{"formula": "tetragonal CoGa₅Ni₄", "sg": "#123", "xc": "r²SCAN", "net moment [μB/formula unit]": 0.85}